First-principles data

With r²SCAN, we obtain for trigonal HfZr₂N₃ (No. 164) an absorption of a small sphere in water (400 to 700 nm) of 70 μm²/μm³ and an absorption of a small sphere in water (700 to 1350 nm) of 0.65 μm²/μm³. Calculations on orthorhombic SrPd₂Al₅ (No. 71) with r²SCAN yield an elastic constant (C44) of 44.3 GPa, an elastic constant (C55) of 47.8 GPa and an elastic constant (C66) of 61.2 GPa. Calculations on monoclinic Na₂CoGa₂O₆ (No. 12) with r2SCAN + spin-orbit coupling yield a magnetic anisotropy constant of 0.044 MJ/m³ and a magnetic anisotropy energy of 0.033 meV per magnetic atom. Calculations on a neutral B self-interstitial (Bᵢ) in rhombohedral CsZn₂BO₃Cl₂ (No. 155) (vs. pure elements, 36 atoms/cell) with HSE06 (remark: doubtful: it includes the strain energy of another functional's geometry) yield a formation energy of 3.54 eV. With r²SCAN, we obtain for trigonal Rh₂Au₃Zn₄ (No. 164) a nearest neighbours (Au–Zn) of 2.59 Å and a nearest neighbours (Rh–Zn) of 2.61 Å. Experimentally, FeGaO3 (Pc2_1n, Pna21) has an ordered moment of 3.9 μB (for Fe, Fe1 site). With r2SCAN-L, we obtain for hexagonal gallium ferrite (No. 194) (up-down-up-down spin configuration) a largest spin moment on one atom of 4.052 μB and an energy relative to the parallel start of -3.114 meV per Fe atom. Calculations on tetragonal Zr₂ZnAl (No. 123) with r²SCAN yield a formation energy of -0.37 eV/atom. Calculations on MgCdGe2As4 (I-4) with r2SCAN+rVV10 yield a rms displacement along one axis at 298 K (Mg) of 0.121 Å, a rms displacement along one axis at 298 K (Cd) of 0.127 Å, a rms displacement along one axis at 298 K (Ge) of 0.097 Å and a rms displacement along one axis at 298 K (As) of 0.102 Å.